First-principles data

[r2SCAN+D3(BJ)] HfZrSeO5 (space group Pm, monoclinic): volume per atom = 13.2 Å³ per atom
[rVV10] C16H10ZnN4O2 (space group P-1, triclinic), +1.2% [100] uniaxial strain (remark: doubtful): electron effective mass m* = 4.84 m_e